DFT results

When RbInO2 (R-3m) is calculated with r2SCAN meta-GGA, the cell volume (hexagonal axes) is 186.1 Å³, the number of formula units Z is 3 and the volume per atom is 15.51 Å³.

When NiHf (R-3m) is calculated with DFT (PBEsol), the cell volume (hexagonal axes) is 99.18 Å³ and the number of formula units Z is 3.